First-principles data

With r2SCAN+rVV10, we obtain for amorphous Si78H16N6 at 2.285 g/cm³ (remark: a learned potential made the glass) a phonon contribution to the entropy at 300 K of 2.10 k_B per atom and a zero-point energy of 88.5 meV per atom.
Calculations on amorphous LaO1.225N0.183 with r2SCAN+rVV10 (remark: a learned potential made the glass) yield a phonon contribution to the entropy at 300 K of 3.36 k_B per atom and a zero-point energy of 45.6 meV per atom.